According to DFT-r2SCAN, La21Fe8C12Bi7 (Fm-3m) has an average Bader volume per La atom of 24.8 Å^3, an average Bader volume per Fe atom of 14.2 Å^3, an average Bader volume per C atom of 15.4 Å^3 and an average Bader volume per Bi atom of 47.9 Å^3.

According to DFT-r2SCAN, AsPt4Si2Sr2 (I-4m2, tetragonal) has an average Bader volume per Sr atom of 16.8 Å^3, an average Bader volume per Pt atom of 25.2 Å^3, an average Bader volume per Si atom of 12.6 Å^3 and an average Bader volume per As atom of 19.2 Å^3.

At the DFT-r2SCAN level, GaNi3Y2 (P63/mmc, hexagonal) shows an average Bader volume per Y atom of 14.9 Å^3, an average Bader volume per Ni atom of 16.4 Å^3 and an average Bader volume per Ga atom of 16.9 Å^3.

According to r2SCAN+rVV10, SiTeTh (I4/mmm, tetragonal) has an average Bader volume per Th atom of 22.4 Å^3, an average Bader volume per Si atom of 23.7 Å^3 and an average Bader volume per Te atom of 33.6 Å^3.

According to DFT-r2SCAN, Nb2Pd3 (I4/mmm, tetragonal) has an average Bader volume per Nb atom of 14.1 Å^3 and an average Bader volume per Pd atom of 17.1 Å^3.

According to DFT-r2SCAN, keithconnite (Pd20Te7) has an average Bader volume per Pd atom of 16.5 Å^3 and an average Bader volume per Te atom of 19.2 Å^3.

At the DFT-r2SCAN level, La3NbO7 (Pnma, orthorhombic) shows an average Bader volume per La atom of 18.6 Å^3, an average Bader volume per Nb atom of 9.0 Å^3 and an average Bader volume per O atom of 14.6 Å^3.

At the DFT-r2SCAN level, OTi4Zn2 (Fd-3m, cubic) shows an average Bader volume per Ti atom of 11.9 Å^3, an average Bader volume per Zn atom of 19.1 Å^3 and an average Bader volume per O atom of 10.4 Å^3.

According to DFT-r2SCAN, Ge3Sr (I4/mmm, tetragonal) has an average Bader volume per Sr atom of 19.6 Å^3 and an average Bader volume per Ge atom of 23.9 Å^3.

At the DFT-r2SCAN level, CaGe2LaPd (C2/m, monoclinic) shows an average Bader volume per Ca atom of 14.9 Å^3, an average Bader volume per La atom of 22.8 Å^3, an average Bader volume per Pd atom of 24.6 Å^3 and an average Bader volume per Ge atom of 28.1 Å^3.

At the DFT-r2SCAN level, Ag2Au9Ga4 (P-3m1, trigonal) shows an average Bader volume per Ag atom of 17.6 Å^3, an average Bader volume per Au atom of 20.3 Å^3 and an average Bader volume per Ga atom of 13.2 Å^3.

At the DFT-r2SCAN level, Nb11Ru (Immm, orthorhombic) shows an average Bader volume per Nb atom of 17.3 Å^3 and an average Bader volume per Ru atom of 20.8 Å^3.

According to r2SCAN+rVV10, C15H14N2O4 (C2/c, monoclinic) has an average Bader volume per C atom of 9.0 Å^3, an average Bader volume per H atom of 6.1 Å^3, an average Bader volume per O atom of 15.9 Å^3 and an average Bader volume per N atom of 15.5 Å^3.

At the DFT-r2SCAN level, BCa2Pd6 (P4/mmm, tetragonal) shows an average Bader volume per Ca atom of 11.8 Å^3, an average Bader volume per Pd atom of 19.1 Å^3 and an average Bader volume per B atom of 6.7 Å^3.

At the DFT-r2SCAN level, Zr2AgIn (I4/mmm) shows an average Bader volume per Zr atom of 17.6 Å^3, an average Bader volume per Ag atom of 23.8 Å^3 and an average Bader volume per In atom of 25.1 Å^3.

According to DFT-r2SCAN, IrMgPdZr (F-43m, cubic) has an average Bader volume per Mg atom of 5.3 Å^3, an average Bader volume per Zr atom of 12.8 Å^3, an average Bader volume per Ir atom of 27.3 Å^3 and an average Bader volume per Pd atom of 21.6 Å^3.

At the r2SCAN+U+rVV10 level, (H3O)Cr(H5O2)F5·2H2O (Pc) shows an average Bader volume per Cr atom of 7.4 Å^3, an average Bader volume per O atom of 18.3 Å^3, an average Bader volume per H atom of 1.5 Å^3 and an average Bader volume per F atom of 14.9 Å^3.

At the DFT-r2SCAN level, Ir5RuV4 (P4/mmm, tetragonal) shows an average Bader volume per V atom of 9.2 Å^3, an average Bader volume per Ru atom of 12.9 Å^3 and an average Bader volume per Ir atom of 17.4 Å^3.

According to r2SCAN+rVV10, Ge3PSe3Y8 (R-3m, rhombohedral) has an average Bader volume per Y atom of 18.5 Å^3, an average Bader volume per Ge atom of 35.1 Å^3, an average Bader volume per P atom of 31.2 Å^3 and an average Bader volume per Se atom of 33.0 Å^3.

At the r2SCAN+rVV10 level, Ba3PdAs4 (Immm) shows an average Bader volume per Ba atom of 29.3 Å^3, an average Bader volume per Pd atom of 25.6 Å^3 and an average Bader volume per As atom of 31.9 Å^3.

According to r2SCAN+rVV10, Bi5Sr (Cmmm, orthorhombic) has an average Bader volume per Sr atom of 20.3 Å^3 and an average Bader volume per Bi atom of 34.1 Å^3.

According to DFT-r2SCAN, AuInTi (P63/mmc, hexagonal) has an average Bader volume per Ti atom of 12.7 Å^3, an average Bader volume per Au atom of 25.0 Å^3 and an average Bader volume per In atom of 18.8 Å^3.

According to DFT-r2SCAN, In4LaPt4 (P63/mmc, hexagonal) has an average Bader volume per La atom of 20.0 Å^3, an average Bader volume per Pt atom of 23.7 Å^3 and an average Bader volume per In atom of 18.6 Å^3.

According to DFT-r2SCAN, BeF4InTl (P21/m, monoclinic) has an average Bader volume per Tl atom of 29.0 Å^3, an average Bader volume per Be atom of 1.3 Å^3, an average Bader volume per In atom of 26.9 Å^3 and an average Bader volume per F atom of 14.8 Å^3.